First-principles data

Compound  Symmetry  Theory  Unit-cell volume (Z = 4) [Å³]  Volume per atom [Å³]
Cr-Cu compound CrCu$_7$  Fm-3m  r²SCAN+rVV10  377.6  11.80